Calculated properties

Task: estimate the r2SCAN+U result for a (1 0 -1)-oriented surface of groatite (NaCaMn<sub>2</sub>H<sub>2</sub>P<sub>3</sub>O<sub>12</sub>) (terminated by O (out of MnPO<sub>2</sub>) over O, MnPO (out of MnPO<sub>2</sub>) and O).
Answer: surface energy 0.6 J/m2

Task: estimate the r2SCAN+rVV10 result for BeIBr [Ima2, #46].
Answer: quadrupole coupling size (I) 580 MHz, highest NQR line (I) 170 MHz, field gradient Vzz (Br) -23.4 ×10²¹ V/m², field gradient's asymmetry (Br) 0.05, quadrupole coupling size (Br) 175 MHz and highest NQR line (Br) 87.4 MHz